Simulation summary

[r²SCAN] La₂Co₃Ni [R3̄m]: states at the Fermi level = 0.57 per eV per atom
[r²SCAN] Pd₄CuAl [Cmmm]: states at the Fermi level = 0.32 per eV per atom
[r²SCAN] Sr2PdGe3 [Fmmm]: states at the Fermi level = 0.36 per eV per atom
[r²SCAN] CoPd [R-3m]: states at the Fermi level = 1.07 per eV per atom